DFT results

Within r2SCAN with HSE06 band edges, a vacancy on the Ba sublattice (V_Ba) in BaPd(SO4)2 (C2/m) (remark: further charges may be stable) is found to have a zero phonon line (electron capture at charge -1) of 1.08 eV, a relaxation energy (electron capture at charge -1) of 0.54 eV, a mean phonon energy (electron capture at charge -1) of 104 meV, a lower bound on the Huang Rhys factor (electron capture at charge -1) of 5.2 and a classical barrier to nonradiative capture (electron capture at charge -1) of 0.13 eV. Within r²SCAN, Y2GaSi (Amm2) is found to have a volume of 22.8 Å³ per atom. Ba3La3YSe8 (R-3m) was studied in r2SCAN+rVV10, where its states at the Fermi level per eV per atom of its element (Ba 5d) equals 0.50, its states at the Fermi level per eV per atom of its element (La 5d) equals 0.78, its states at the Fermi level per eV per atom of its element (La 4f) equals 0.099, its states at the Fermi level per eV per atom of its element (Y 4d) equals 0.26 and its states at the Fermi level per eV per atom of its element (Se 4p) equals 0.037. ZrCuGe2 (P4/nmm) was studied in r²SCAN, where its vibrational free energy (50 K) equals 30 meV/atom, its vibrational free energy (100 K) equals 27 meV/atom, its vibrational free energy (200 K) equals 10 meV/atom, its vibrational free energy (298 K) equals -19 meV/atom, its vibrational free energy (600 K) equals -150 meV/atom and its vibrational free energy (1000 K) equals -384 meV/atom. Cs2SrSnBr6 (P4/mmm) was studied in r2SCAN+rVV10, where its distance to the next valence band equals 2.14 eV. Hf2NbCN2 (I4mm) was studied in GGA-PBEsol, where its elastic constant C33 equals 608.0 GPa, its elastic constant C44 equals 137.7 GPa, its Drude plasma energy (mean over directions) equals 6.726 eV, its Drude plasma energy (in the basal plane) equals 7.793 eV, its Drude plasma energy (along c) equals 3.777 eV and its resistivity times mean free path, ρλ (mean over directions) equals 8.908 10⁻¹⁶ Ω m². Sc6SnAs2S3 (C2/m) was studied in r²SCAN, where its resistivity times mean free path along worst axis equals 22.8 ×10⁻¹⁶ Ω m². Within r2SCAN+U+rVV10, MoSe2Cl12 (Fdd2) is found to have a nearest neighbours (Se–Cl) of 2.17 Å and a nearest neighbours (Mo–Cl) of 2.37 Å. Within r²SCAN, LiBaB3S6 (Cc) is found to have an elastic constant (C46) of 2.9 GPa. Within r²SCAN, zirconium tungstate (Pmn21) is found to have a nearest neighbours (W–O) of 1.71 Å and a nearest neighbours (Zr–O) of 2.04 Å. Within r2SCAN+rVV10, cubic InAs(110)/chalcopyrite CuAlTe2(110) is found to have a valence offset (film less substrate) of -0.28 eV. NaCoF6 (R-3) was studied in r2SCAN+rVV10, where its volume equals 12.1 Å³ per atom. Within HSE, chromium(III) metaphosphate (P21/c) is found to have a computed band gap of 5.34 eV. Cs2PdIClBr2 (Pm) was studied in PBEsol+DMFT, where its largest lasting moment of a d shell in the paramagnet equals 0.023 μB and its largest instantaneous moment of a d shell equals 0.792 μB. Within r2SCAN+rVV10, LaY3Sb4 (Cmmm) is found to have an electrons per atom (filled shells, Sb 5p) of 3.9 and a band centre from the Fermi level (filled shells, Sb 5p) of -2.09 eV. MoMn2Co3B3 (Pmma) (double counting: fixed, bands: r2scan, kelvin: 600) was studied in r2SCAN+DMFT at 600 K with a fixed double counting, paramagnetic, where its paramagnet's gap by DMFT equals 0.0 eV and its instantaneous local moment by DMFT equals 2.64 μB. MoSi2O6 (001) (C2/c) (7.3 Å slab) was studied in vdW-DF-cx (remark: doubtful: it includes the strain energy of another functional's geometry), where its surface energy equals 2.30 J/m². Within GGA-PBEsol, MnMo5 (Cmmm) (remark: not the ground state) is found to have a lowest optical phonon at the zone centre (negative if imaginary) of 135.2 cm⁻¹. Within r2SCAN shifted to the HSE06 gap, Li4Ca3Ge2N6 (C2/m) is found to have an onset of direct absorption at 1 per μm of 3.94 eV, a computed onset above band gap of 0.12 eV, an onset of direct absorption at 10 per μm of 4.45 eV, a direct absorption at 589 nm of 0.00 per μm and an efficiency of an ideal solar cell 0.5 μm thick by direct absorption of 0.0 %. Within r2SCAN with HSE06 band edges, antisite Hf on the Er sublattice (Hf_Er) in Er2HfS5 (Pnma) (growth conditions most conducive to defect formation) is found to have a formation energy with Fermi level at valence band top (charge +1) of -0.96 eV and a formation energy with Fermi level at valence band top (charge 0) of 1.04 eV. SrAu2F8 (I422) (at 300 K) was studied in r²SCAN, where its cubic forces at classical thermal displacements percent of harmonic equals 18, its four phonon percent of heat carrying phonons scattering equals 20 and its tunnelling percent of conductivity equals 12. Tl8SnO6 (R-3) was studied in r2SCAN+rVV10, where its formation energy equals -0.89 eV per atom. Within Boltzmann transport at a constant relaxation time (r2SCAN's bands fitted to HSE06's, with spin-orbit coupling), La2BiO2 (Ibam) (temperature: 300, bands: hse06, doping: 20) is found to have a Seebeck coefficient with 10²⁰ electrons per cm³ at 300 K from the bands alone of -149 μV/K, a conductivity mass with 10²⁰ electrons per cm³ at 300 K of 0.40 mₑ, a complexity factor with 10²⁰ electrons per cm³ at 300 K of 5.8, a peak power factor with electrons at 300 K for 10 fs of 17.3 μW/(cm K²), a peak power factor with electrons at 300 K for 10 fs along the best axis of 28.1 μW/(cm K²) and a ratio of the best axis's peak power factor with electrons at 300 K to the worst axis's at that doping of 27.0. Within r²SCAN, cobaltite (cobalt arsenide sulfide) is found to have a vibrational free energy (50 K) of 50 meV/atom, a vibrational free energy (100 K) of 49 meV/atom, a vibrational free energy (200 K) of 39 meV/atom, a vibrational free energy (298 K) of 21 meV/atom, a vibrational free energy (600 K) of -75 meV/atom and a vibrational free energy (1000 K) of -260 meV/atom. PtInTaO6 (100) (P42nm) was studied in r²SCAN, where its surface energy equals 1.51 J/m². BeZn2Se2Te (11-20) (P3m1) (8.0 Å slab) was studied in HSE12s, where its computed smallest direct gap equals 3.077 eV. Within r²SCAN, K2SrP4O12 (I-4) is found to have a rms displacement at 298 K (O, c) of 0.111 Å and a rms displacement at 298 K (O, perpendicular to c) of 0.113 Å. BeZnSe2 (P3m1) (-4.5% strain along [0001], no Poisson relaxation) was studied in WC, where its computed band gap equals 2.46 eV. laurite (ruthenium(IV) sulfide) was studied in r²SCAN, where its mean longitudinal polar phonon equals 49 meV. Zn2GeSiAs4 (I-4) (evaluated at temperature T = 300 K) was studied in r²SCAN, where its cubic forces at classical thermal displacements percent of harmonic equals 16, its four phonon percent of heat carrying phonons scattering equals 9 and its tunnelling percent of conductivity equals 1. Rb4AuH3 (Pmmm) was studied in r2SCAN+rVV10, where its formation energy equals -0.21 eV per atom. Tl2HgSnCl4 (C2/m) was studied in r2SCAN+rVV10, where its field gradient Vzz (Tl) equals 4.85 ×10²¹ V/m², its field gradient Vzz (Sn) equals 3.89 ×10²¹ V/m² and its field gradient's asymmetry (Sn) equals 0.92.